Simulation summary

| crystal | space group | method | cell volume [Å³] | number of formula units Z | volume per atom [Å³] |
|---|---|---|---|---|---|
| HfZr3O8 | P2/m | GAM | 156.6 | 1 | 13.05 |